Simulation summary

We ran r²SCAN+rVV10 on ZrNi$_3$(10-10) (P6$_3$/mmc) with a ScPd$_3$(110) (Pm-3m) overlayer and found that its work of separation W$_{sep}$ is 3.59 J/m2, its minimum distance across the interface d$_{min}$ is 2.29 Å and its contact potential difference V$_{CPD}$ is -0.399 eV.
When MgSn$_2$O$_5$ (Cmcm, #63) is calculated with r2SCAN meta-GGA, the square root of the per-axis mean-square displacement (MSD) of Mg at 298 K is 0.077 Å, the square root of the per-axis mean-square displacement (MSD) of Sn at 298 K is 0.059 Å and the square root of the per-axis mean-square displacement (MSD) of O at 298 K is 0.084 Å.